- FeCo$_4$Al$_5$ (space group P4/mmm, tetragonal): r2SCAN Fe 3d contribution to N(E$_F$) in states per eV per Fe atom 0.49, Co 3d contribution to N(E$_F$) in states per eV per Co atom 0.23, Al 3p contribution to N(E$_F$) in states per eV per Al atom 0.085